Calculated properties

crystal	symmetry	method	result
zircon-type LuPO4	I41/amd	r2SCAN0	unit cell volume 272.4 Å³; number of formula units Z 4; volume per atom 11.35 Å³
calcium platinum boride (CaPt₆B₂)	Cmcm, no. 63	DFT-PBE	volume of the conventional unit cell (36 atoms) 613.1 Å³